First-principles data

According to r²SCAN+U, Lu2 Mg1 O6 W1 (P1, #1) has a total spin moment of 0.00 μB/formula unit. At the r²SCAN+rVV10 level, As6 Mo1 Sn3 (P1̄, #2) shows a magnetic moment per formula unit of 0.00 μB. At the r²SCAN+rVV10 level, Be1 La1 Ni12 (Fm3̄c, #226) (remark: the magnetic order is undecided) shows a total spin moment of 7.13 μB/formula unit. At the r2SCAN level, Dy1 Hf1 Yb1 (P3̄, #147) (remark: 4f moments left out; the magnetic order is undecided) shows a total magnetic moment of 0.00 μB per formula unit.